Computed values

Calculations on GaAl2N2As (space group P3m1) with N12 yield a density of states within about 0.4 eV of the Fermi energy of 0.191 states/eV per atom.
With LAK, we obtain for the neutral Mg self-interstitial in Mg7Sc (space group Fm-3m) (64-atom simulation cell) a density of states within about 0.4 eV of the Fermi energy of 0.623 states/eV per atom.
With HSE, we obtain for the neutral Cu vacancy (next to 4 Al, 7 Cu and 3 Ru) in Ru2Cu7Al3 (space group P3m1) (36-atom simulation cell) a density of states within about 0.4 eV of the Fermi energy of 0.305 states/eV per atom.
With GGA-PBEsol, we obtain for MoCr2AlC2 (space group P63/mmc) a density of states within about 0.4 eV of the Fermi energy of 0.773 states/eV per atom, a spin polarisation near the Fermi level of -0.15 %, a G_Hill of 119.7 GPa, a VRH-averaged elastic modulus E of 299.9 GPa, a C11 of 369.2 GPa and a C12 of 98.69 GPa.
Calculations on a Cd atom occupying a Ga lattice site in Zn2Ga (space group I4/mmm) (1 in every 9 substituted) with HISS yield a density of states within about 0.4 eV of the Fermi energy of 0.195 states/eV per atom.
Calculations on a Zn atom occupying an In lattice site (next to 2 In and 10 Ir) in Ir5In3 (space group Cmmm) (Zn doping level: 8.33%) with GGA-PBEsol yield a density of states within about 0.4 eV of the Fermi energy of 0.930 states/eV per atom.
Calculations on CaPd2Pb (space group Immm) with LDA yield a density of states within about 0.4 eV of the Fermi energy of 0.475 states/eV per atom.
Calculations on Ba3Eu3Ca2Mg4 (space group I4/mmm) with HISS (remark: not the ground state) yield a density of states within about 0.4 eV of the Fermi energy of 0.863 states/eV per atom, a spin polarisation near the Fermi level of -3.20 % and a largest local magnetic moment (spin contribution) of 7.117 Bohr magnetons.